Calculated properties

We ran LDA on the LaYNiCu (010) surface [Amm2] (slab thickness = 3.8 Å) and found that its density of states within about 0.2 eV of the Fermi level is 0.997 states/eV per atom.
When C$_4$H$_7$CdIN$_2$OS$_2$ [P2$_1$/c] is calculated with r2SCAN+rVV10, the shear modulus is 6.7 GPa, the Young's modulus is 17.4 GPa, the Poisson ratio is 0.30, the density is 2.69 g/cm³, the hydrostatic bulk modulus is 14.1 GPa and the universal anisotropy index is 0.18.
When CoPt [P4/nmm] is calculated with r²SCAN, the largest atomic moment is 2.13 μB, the magnetisation is 1.02 T, the size of the spin polarisation at Fermi level is 63 % and the lead of parallel spins over the best other order is 18.8 meV per magnetic atom. In experiments on CoPt (CuAuI type, P4/mmm), the ordered moment is 1.6 μB (for Co, ordered). In experiments on CoPt (L1_0, P4/mmm), the saturation magnetisation is 1.01 T.
We ran r²SCAN on LaPdSbO$_6$ [P312] (at 600 kelvin) and found that its frequency below which heat is carried (50%) is 71 cm-1 and its frequency below which heat is carried (90%) is 216 cm-1.
We ran r²SCAN on HfZrCo$_2$Ni$_2$Zn$_2$ [P-4m2] and found that its calculated band gap is 0.00 eV.
We ran r2SCAN+rVV10 on Ca$_3$Ga$_2$Si$_3$O$_{12}$ garnet and found that its energy of formation is -3.06 eV per atom.
When Sr3Be2O5 [P21/c] is calculated with r²SCAN, the nearest neighbours (Be–O) is 1.55 Å and the nearest neighbours (Sr–O) is 2.49 Å.
We ran r²SCAN on Pd$_3$ZnSb [P2$_1$/m] and found that its calculated band gap is 0.00 eV.